Simulation summary

* NbMn₂Te₃ (P2₁/m, No. 11): r²SCAN+rVV10 distance to the convex hull 93 meV atom⁻¹, atomisation energy per atom 3.99 eV atom⁻¹, ρ_calc 6.07 g cm⁻³, ΔHf (incl. SOC) -0.447 eV atom⁻¹
* TcNiO₅ (C2/c, No. 15): r²SCAN+U distance to the convex hull 175 meV atom⁻¹, ρ_calc 3.77 g cm⁻³
* C₁₃H₁₀ClI₂N (C2/c, No. 15): r²SCAN+rVV10 distance to the convex hull 158 meV atom⁻¹, atomisation energy per atom 4.98 eV atom⁻¹, ρ_calc 2.31 g cm⁻³, ΔHf (incl. SOC) -0.070 eV atom⁻¹
* MnHfBr6 (P-31c): r²SCAN+U+rVV10 distance to the convex hull 0.0 meV atom⁻¹, ρ_calc 4.97 g cm⁻³, ΔHf (incl. SOC) -1.462 eV atom⁻¹